compound, symmetry, functional, distance between the two spins' valence tops [eV], distance between the two spins' conduction bottoms [eV], quasiparticle weight at valence top, quasiparticle weight at conduction bottom
Mo2Y5O12, "C2, #5", GW (G0W0@r2SCAN), 1.27, 0.15, 0.74, 0.75